Calculations on hexagonal Na2K4PAs in P-6m2 with GGA-PBEsol yield a conventional cell volume of 246.0 Å³ and a number of formula units Z of 1.
Calculations on tetragonal CaCuGe (calcium copper germanide) in P4/nmm with r²SCAN yield a conventional cell volume (Z = 2) of 119.3 Å³.